Computed values

- Cs3CaCe2S6 (C2/m, no. 12): r2SCAN+rVV10 unit cell volume 726.2 Å³, number of atoms in the cell 24
- Mg2AgGaTe4 (I-42m, no. 121): r2SCAN+SOC unit-cell volume 516.5 Å³, number of atoms in the cell 16, volume per atom 32.28 Å³
- L10 AgAu (P4/mmm, no. 123): r²SCAN unit cell volume (2 atoms) 34.74 Å³
- AgMnCdAlO4 (I-4, no. 82): PBEsol+U unit cell volume 217.9 Å³, number of atoms in the cell 16, volume per atom 13.62 Å³
- Mg4Ru3OsB16 (Pm): r2SCAN+rVV10 volume of the unit cell (24 atoms) 223.9 Å³
- SnSi3 (P3): MACE-MPA-0 (machine-learned potential) cell volume 286.3 Å³, number of atoms in the cell 12, volume per atom 23.86 Å³
- body-centered cubic Mo: rSCAN volume of the unit cell 31.25 Å³, number of atoms in the cell 2, volume per atom 15.62 Å³
- Ac4BiO4Br (C2/m, no. 12): r²SCAN volume of the conventional unit cell 498.8 Å³, number of atoms in the cell 20